La3AgAl3 in C2/m | r²SCAN | La 5d orbital occupancy per atom: 2.3 | centroid of the occupied La 5d PDOS (EF = 0): -1.56 eV | La 4f orbital occupancy per atom: 0.1 | centroid of the occupied La 4f PDOS (EF = 0): -1.08 eV | Ag 4d orbital occupancy per atom: 9.7 | centroid of the occupied Ag 4d PDOS (EF = 0): -5.27 eV
Ti8CrGe2 in Immm | r²SCAN | Ti 3d orbital occupancy per atom: 3.0 | centroid of the occupied Ti 3d PDOS (EF = 0): -1.46 eV | Cr 3d orbital occupancy per atom: 5.3 | centroid of the occupied Cr 3d PDOS (EF = 0): -1.62 eV | Ge 4s orbital occupancy per atom: 1.4 | centroid of the occupied Ge 4s PDOS (EF = 0): -9.39 eV
PdSCl2 in P-1 | r2SCAN+rVV10 | Pd 4d orbital occupancy per atom: 8.8 | normalized first moment of the occupied Pd 4d projected density of states about the VBM: -2.18 eV | S 3p orbital occupancy per atom: 4.0 | normalized first moment of the occupied S 3p projected density of states about the VBM: -4.05 eV | Cl 3p orbital occupancy per atom: 5.3 | normalized first moment of the occupied Cl 3p projected density of states about the VBM: -2.98 eV
C11H8Cl4N3ORe in P-1 | r2SCAN+rVV10 | Re 5d orbital occupancy per atom: 4.6 | normalized first moment of the occupied Re 5d projected density of states about the VBM: -4.48 eV | C 2p orbital occupancy per atom: 2.7 | normalized first moment of the occupied C 2p projected density of states about the VBM: -5.35 eV | O 2p orbital occupancy per atom: 4.4 | normalized first moment of the occupied O 2p projected density of states about the VBM: -5.14 eV
SrNiPtAl5 in Imm2 | r²SCAN | Ni 3d orbital occupancy per atom: 8.9 | centroid of the occupied Ni 3d PDOS (EF = 0): -2.26 eV | Pt 5d orbital occupancy per atom: 9.1 | centroid of the occupied Pt 5d PDOS (EF = 0): -4.45 eV | Al 3p orbital occupancy per atom: 2.3 | centroid of the occupied Al 3p PDOS (EF = 0): -3.35 eV
ScCo4B4 in P42/nmc | r²SCAN | Sc 3d orbital occupancy per atom: 1.8 | centroid of the occupied Sc 3d PDOS (EF = 0): -2.96 eV | Co 3d orbital occupancy per atom: 7.8 | centroid of the occupied Co 3d PDOS (EF = 0): -2.56 eV | B 2p orbital occupancy per atom: 2.7 | centroid of the occupied B 2p PDOS (EF = 0): -4.81 eV
Ce2YbPdPt2Sn3 in Amm2 | r²SCAN | Sn 5s orbital occupancy per atom: 1.3 | centroid of the occupied Sn 5s PDOS (EF = 0): -7.66 eV | Sn 5p orbital occupancy per atom: 2.7 | centroid of the occupied Sn 5p PDOS (EF = 0): -2.86 eV
RbPuF4 in Pnma | r2SCAN+U | Rb 4p orbital occupancy per atom: 5.9 | normalized first moment of the occupied Rb 4p projected density of states about the VBM: -10.87 eV | Pu 6d orbital occupancy per atom: 0.9 | normalized first moment of the occupied Pu 6d projected density of states about the VBM: -6.17 eV | Pu 5f orbital occupancy per atom: 5.1 | normalized first moment of the occupied Pu 5f projected density of states about the VBM: -0.90 eV
Ce3Pb2Sn5 in Cmmm | r²SCAN | Pb 6p orbital occupancy per atom: 2.3 | centroid of the occupied Pb 6p PDOS (EF = 0): -2.58 eV | Sn 5s orbital occupancy per atom: 1.5 | centroid of the occupied Sn 5s PDOS (EF = 0): -6.97 eV | Sn 5p orbital occupancy per atom: 2.5 | centroid of the occupied Sn 5p PDOS (EF = 0): -2.26 eV
Ta5Mo4Ir in P4/mmm | r²SCAN | Ta 5d orbital occupancy per atom: 3.9 | centroid of the occupied Ta 5d PDOS (EF = 0): -2.46 eV | Mo 4d orbital occupancy per atom: 5.3 | centroid of the occupied Mo 4d PDOS (EF = 0): -2.14 eV | Ir 5d orbital occupancy per atom: 7.9 | centroid of the occupied Ir 5d PDOS (EF = 0): -3.83 eV
Y2Ru3Al in P63/mmc | r²SCAN | Y 4d orbital occupancy per atom: 2.1 | centroid of the occupied Y 4d PDOS (EF = 0): -2.12 eV | Ru 4d orbital occupancy per atom: 7.3 | centroid of the occupied Ru 4d PDOS (EF = 0): -2.32 eV | Al 3p orbital occupancy per atom: 2.1 | centroid of the occupied Al 3p PDOS (EF = 0): -2.96 eV
Sc5TaRu6 in Cmmm | r²SCAN | Sc 3d orbital occupancy per atom: 1.8 | centroid of the occupied Sc 3d PDOS (EF = 0): -1.86 eV | Ta 5d orbital occupancy per atom: 3.7 | centroid of the occupied Ta 5d PDOS (EF = 0): -2.70 eV | Ru 4d orbital occupancy per atom: 7.5 | centroid of the occupied Ru 4d PDOS (EF = 0): -1.88 eV